DFT results

Q: What does PET-OMat-S+D3(BJ) (machine-learned potential) give for beta-GaSe?
A: The unit cell volume (8 atoms) is 196.6 Å³.